calcium zinc gallium silicide Ca2Zn4Ga3Si in P-4m2
functional: r2SCAN
E_hull: 47 meV/atom
cohesive energy of the solid: 2.68 eV/atom
electronic DOS g(E_F): 0.33 per eV per atom
bare Sommerfeld coefficient: 7.7 mJ/(mol K²)
theoretical density: 5.19 g/cm3

NiSbSe in Pmn2_1
functional: r2SCAN
E_hull: 0.0 meV/atom
cohesive energy of the solid: 3.56 eV/atom
electronic DOS g(E_F): 0.51 per eV per atom
bare Sommerfeld coefficient: 3.63 mJ/(mol K²)
theoretical density: 7.34 g/cm3
formation energy per atom including spin-orbit coupling: -0.312 eV/atom

MnRu5 intermetallic in P-62m
functional: r2SCAN
E_hull: 46 meV/atom
cohesive energy of the solid: 5.78 eV/atom
electronic DOS g(E_F): 0.69 per eV per atom
bare Sommerfeld coefficient: 9.78 mJ/(mol K²)
theoretical density: 11.57 g/cm3

tantalum niobium silicide TaNb2Si6 in C222
functional: PBEsol+DMFT
electronic specific heat coefficient: 8.379 mJ/(mol K²)

ScTi2Ru3 intermetallic in P4/mmm
functional: r²SCAN, harmonic
ratio of upper to lower edge energy of the lowest-energy phonon gap with the r2SCAN meta-GGA (taken as 1 if gapless): 1
DFT-r2SCAN zero point energy: 38.6 meV/atom
harmonic vibrational entropy at 298 K from r2SCAN: 163.2 J/(mol K)

Ge3(PO4)F3 in P1
functional: r2SCAN
phonon entropy at 50 K: 45 J/(mol K)
phonon entropy at 100 K: 107 J/(mol K)
phonon entropy at 200 K: 209 J/(mol K)
phonon entropy at 298 K: 286 J/(mol K)
phonon entropy at 600 K: 450 J/(mol K)
phonon entropy at 1000 K: 582 J/(mol K)

Zr4BiSb in I4mm
functional: r2SCAN
E_hull: 0.0 meV/atom
cohesive energy of the solid: 5.18 eV/atom
electronic DOS g(E_F): 0.65 per eV per atom
bare Sommerfeld coefficient: 9.24 mJ/(mol K²)
theoretical density: 8.27 g/cm3
formation energy per atom including spin-orbit coupling: -0.563 eV/atom

BaPdSn intermetallic in P2_13
functional: r2SCAN
E_hull: 17 meV/atom
cohesive energy of the solid: 3.95 eV/atom
electronic DOS g(E_F): 0.22 per eV per atom
bare Sommerfeld coefficient: 1.56 mJ/(mol K²)
theoretical density: 6.57 g/cm3
formation energy per atom including spin-orbit coupling: -0.812 eV/atom

magnesium iridium cobalt carbide MgIr2CoC in P4/mmm
functional: PBEsol+DMFT
electronic specific heat coefficient: 14.335 mJ/(mol K²)

strontium zinc iridium oxide Sr2ZnIrO6 in I4/m
functional: r2SCAN
phonon entropy at 50 K: 20 J/(mol K)
phonon entropy at 100 K: 71 J/(mol K)
phonon entropy at 200 K: 167 J/(mol K)
phonon entropy at 298 K: 242 J/(mol K)
phonon entropy at 600 K: 397 J/(mol K)
phonon entropy at 1000 K: 520 J/(mol K)

D019 ZrNi3 in P63/mmc
functional: r2SCAN
phonon entropy at 50 K: 6.0 J/(mol K)
phonon entropy at 100 K: 30.4 J/(mol K)
phonon entropy at 200 K: 80.4 J/(mol K)
phonon entropy at 298 K: 116.0 J/(mol K)
phonon entropy at 600 K: 183.2 J/(mol K)
phonon entropy at 1000 K: 233.6 J/(mol K)

ordered In0.25Al0.75P in P-43m
functional: r2SCAN
C_v(50 K): 7.4 J/(mol K)
C_v(100 K): 18.6 J/(mol K)
C_v(200 K): 35.0 J/(mol K)
C_v(298 K): 42.0 J/(mol K)
C_v(600 K): 47.6 J/(mol K)
C_v(1000 K): 49.0 J/(mol K)